First-principles data

When MgRh$_{6}$P$_{4}$ (No. 187) is calculated with DFT (PBEsol), the ξ$_{clean}$ is 384 nm, the product λ⟨ω²⟩ of EPC constant and mean square phonon frequency is 232 meV², the λ$_{L}$ (clean limit) is 92 nm and the logarithmically averaged phonon energy ħω_log is 17.4 meV.